DFT results

## Li8CeO6 (R-3), holes
r2SCAN + spin-orbit coupling results
maximum PF/τ at room temperature: 19 ×10¹⁰ W/(m K² s)
maximum PF/τ at 600 K: 21 ×10¹⁰ W/(m K² s)
maximum PF/τ at 900 K: 19 ×10¹⁰ W/(m K² s)

## orthorhombic SiSe2, n-type carriers
HSE06 + spin-orbit coupling results
(S²σ/τ)_max at T = 900 K subject to abs(S) ≥ 100 μV/K: 22 ×10¹⁰ W/(m K² s)

## SrLaAsTe (R3m), holes
HSE06 + spin-orbit coupling results
maximum PF/τ at room temperature: 4.4 ×10¹⁰ W/(m K² s)
maximum PF/τ at 600 K: 13 ×10¹⁰ W/(m K² s)
maximum PF/τ at 900 K: 28 ×10¹⁰ W/(m K² s)

## ZnIn2Te4 (#111), n-type carriers
r2SCAN + spin-orbit coupling results
remark: The undoped crystal's own electrons and holes change the coefficient by 10 μV/K or more up to 10¹⁸ per cm³ at 900 K, and the second set's often at heavier doping and lower temperature too. Those values hang on the gap, and on giving electrons and holes the same relaxation time. r2SCAN usually makes a gap too narrow. HSE06 gives these bands a gap of 1.23 eV
maximum PF/τ at room temperature: 6.9 ×10¹⁰ W/(m K² s)
maximum PF/τ at 600 K: 20 ×10¹⁰ W/(m K² s)
maximum PF/τ at 900 K: 37 ×10¹⁰ W/(m K² s)

## ordered Mg0.5Zn0.5Te (#122), n-type carriers
HSE06 + spin-orbit coupling results
maximum PF/τ at room temperature: 7.8 ×10¹⁰ W/(m K² s)
maximum PF/τ at 600 K: 32 ×10¹⁰ W/(m K² s)
maximum PF/τ at 900 K: 66 ×10¹⁰ W/(m K² s)

## Ba2CaTeO6 (Fm-3m), electrons
r2SCAN + spin-orbit coupling results
maximum PF/τ at room temperature: 2.8 ×10¹⁰ W/(m K² s)
maximum PF/τ at 600 K: 11 ×10¹⁰ W/(m K² s)
maximum PF/τ at 900 K: 20 ×10¹⁰ W/(m K² s)

## Sr6TeSe2S3 (#12), n-type carriers
r2SCAN + spin-orbit coupling results
maximum PF/τ at room temperature: 10 ×10¹⁰ W/(m K² s)
maximum PF/τ at 600 K: 29 ×10¹⁰ W/(m K² s)
maximum PF/τ at 900 K: 48 ×10¹⁰ W/(m K² s)

## ZrSnS3 (#62), n-type carriers
HSE06 + spin-orbit coupling results
maximum PF/τ at room temperature: 14 ×10¹⁰ W/(m K² s)
maximum PF/τ at 600 K: 27 ×10¹⁰ W/(m K² s)
maximum PF/τ at 900 K: 41 ×10¹⁰ W/(m K² s)

## Sc2TiO5 (#63), hole transport
HSE06 + spin-orbit coupling results
maximum PF/τ at room temperature: 12 ×10¹⁰ W/(m K² s)
maximum PF/τ at 600 K: 29 ×10¹⁰ W/(m K² s)
maximum PF/τ at 900 K: 40 ×10¹⁰ W/(m K² s)

## CuBe2GaSe4 (#121), n-type carriers
r2SCAN + spin-orbit coupling results
maximum PF/τ at room temperature: 8.2 ×10¹⁰ W/(m K² s)
maximum PF/τ at 600 K: 27 ×10¹⁰ W/(m K² s)
maximum PF/τ at 900 K: 50 ×10¹⁰ W/(m K² s)

## BaGe2As2 (#105), n-type carriers
r2SCAN + spin-orbit coupling results
remark: The undoped crystal's own electrons and holes change the coefficient by 10 μV/K or more up to 10¹⁸ per cm³ at 600 K and up to 10¹⁹ at 900 K, and the second set's often at heavier doping and lower temperature too. Those values hang on the gap, and on giving electrons and holes the same relaxation time. r2SCAN usually makes a gap too narrow. HSE06 gives these bands a gap of 0.69 eV
maximum PF/τ at room temperature: 10 ×10¹⁰ W/(m K² s)
maximum PF/τ at 600 K: 26 ×10¹⁰ W/(m K² s)
maximum PF/τ at 900 K: 38 ×10¹⁰ W/(m K² s)

## C4H5LiO6 (#4), hole transport
HSE06 + spin-orbit coupling results
remark: The holes are so heavy that they may hop rather than move in bands, which the calculation assumes
maximum PF/τ at room temperature: 19 ×10¹⁰ W/(m K² s)
maximum PF/τ at 600 K: 19 ×10¹⁰ W/(m K² s)
maximum PF/τ at 900 K: 16 ×10¹⁰ W/(m K² s)

## Na2Ba2B10O17(OH)2 (C2), holes
r2SCAN + spin-orbit coupling results
remark: The holes are so heavy that they may hop rather than move in bands, which the calculation assumes
maximum PF/τ at room temperature: 3.0 ×10¹⁰ W/(m K² s)
maximum PF/τ at 600 K: 2.1 ×10¹⁰ W/(m K² s)
maximum PF/τ at 900 K: 1.8 ×10¹⁰ W/(m K² s)

## AgBi2RhO6 (#146), n-type carriers
r2SCAN + spin-orbit coupling results
remark: The undoped crystal's own electrons and holes change the coefficient by 10 μV/K or more up to 10¹⁹ per cm³ at 300 K, up to 10²⁰ at 600 K and up to 10²⁰ at 900 K, and the second set's often at heavier doping and lower temperature too. Those values hang on the gap, and on giving electrons and holes the same relaxation time. r2SCAN usually makes a gap too narrow. HSE06 gives these bands a gap of 0.86 eV
maximum PF/τ at room temperature: 14 ×10¹⁰ W/(m K² s)
maximum PF/τ at 600 K: 31 ×10¹⁰ W/(m K² s)
maximum PF/τ at 900 K: 39 ×10¹⁰ W/(m K² s)

## TaN (#189), n-type carriers
r2SCAN + spin-orbit coupling results
remark: The undoped crystal's own electrons and holes change the coefficient by 10 μV/K or more up to 10²⁰ per cm³ at 300 K, up to 10²¹ at 600 K and up to 10²¹ at 900 K, and the second set's often at heavier doping and lower temperature too. Those values hang on the overlap, and on giving electrons and holes the same relaxation time. r2SCAN can close a real gap. HSE06 gives these bands no gap
maximum PF/τ at room temperature: 0.061 ×10¹⁰ W/(m K² s)
maximum PF/τ at 600 K: 0.39 ×10¹⁰ W/(m K² s)
maximum PF/τ at 900 K: 1.1 ×10¹⁰ W/(m K² s)

## BiAlO3 (Pcca), holes
HSE06 + spin-orbit coupling results
maximum PF/τ at room temperature: 13 ×10¹⁰ W/(m K² s)
maximum PF/τ at 600 K: 30 ×10¹⁰ W/(m K² s)
maximum PF/τ at 900 K: 42 ×10¹⁰ W/(m K² s)

## ZrI2 (Pmn21), holes
HSE06 + spin-orbit coupling results
(S²σ/τ)_max at room temperature subject to abs(S) ≥ 100 μV/K: 7.7 ×10¹⁰ W/(m K² s)

## Ga2TeSe2 (Cc), electrons
HSE06 + spin-orbit coupling results
maximum PF/τ at room temperature: 17 ×10¹⁰ W/(m K² s)
maximum PF/τ at 600 K: 44 ×10¹⁰ W/(m K² s)
maximum PF/τ at 900 K: 68 ×10¹⁰ W/(m K² s)

## 2H-PbI2, hole transport
HSE06 + spin-orbit coupling results
(S²σ/τ)_max at room temperature subject to abs(S) ≥ 100 μV/K: 16 ×10¹⁰ W/(m K² s)

## Be2TeSe (I-42d), holes
r2SCAN + spin-orbit coupling results
maximum PF/τ at room temperature: 6.5 ×10¹⁰ W/(m K² s)
maximum PF/τ at 600 K: 21 ×10¹⁰ W/(m K² s)
maximum PF/τ at 900 K: 42 ×10¹⁰ W/(m K² s)

## SrPtSi (#198), hole transport
r2SCAN + spin-orbit coupling results
remark: The undoped crystal's own electrons and holes change the coefficient by 10 μV/K or more up to 10²¹ per cm³ at 300 K, up to 10²¹ at 600 K and up to 10²¹ at 900 K, and the second set's often at heavier doping and lower temperature too. Those values hang on the overlap, and on giving electrons and holes the same relaxation time. HSE06 gives these bands no gap
maximum PF/τ at room temperature: 0.84 ×10¹⁰ W/(m K² s)
maximum PF/τ at 600 K: 3.3 ×10¹⁰ W/(m K² s)
maximum PF/τ at 900 K: 7.2 ×10¹⁰ W/(m K² s)

## LiYbAlF6 (P-31c), electrons
r2SCAN + spin-orbit coupling results
remark: The undoped crystal's own electrons and holes change the coefficient by 10 μV/K or more up to 10²⁰ per cm³ at 300 K, up to 10²⁰ at 600 K and up to 10²⁰ at 900 K, and the second set's often at heavier doping and lower temperature too. Those values hang on the overlap, and on giving electrons and holes the same relaxation time. r2SCAN can close a real gap
maximum PF/τ at room temperature: 2.4 ×10¹⁰ W/(m K² s)
maximum PF/τ at 600 K: 7.3 ×10¹⁰ W/(m K² s)
maximum PF/τ at 900 K: 14 ×10¹⁰ W/(m K² s)

## BiCuPtS3 (#19), hole transport
r2SCAN + spin-orbit coupling results
remark: The undoped crystal's own electrons and holes change the coefficient by 10 μV/K or more up to 10¹⁹ per cm³ at 600 K and up to 10²⁰ at 900 K, and the second set's often at heavier doping and lower temperature too. Those values, of which some even have their sign reversed, hang on the gap, and on giving electrons and holes the same relaxation time. r2SCAN usually makes a gap too narrow
maximum PF/τ at room temperature: 11 ×10¹⁰ W/(m K² s)
maximum PF/τ at 600 K: 23 ×10¹⁰ W/(m K² s)
maximum PF/τ at 900 K: 26 ×10¹⁰ W/(m K² s)

## Ba(OH)I (Pnma), holes
r2SCAN + spin-orbit coupling results
(S²σ/τ)_max at room temperature subject to abs(S) ≥ 100 μV/K: 8.4 ×10¹⁰ W/(m K² s)